{"formula": "Ta5Mo6Fe", "sg": "Immm, no. 71", "case": "element: Fe", "xc": "r2SCAN", "maximum isomer shift difference Δδ between ⁵⁷Fe sites [mm/s]": 0.00, "iron-57 quadrupolar splitting (QS) [mm/s]": 0.07}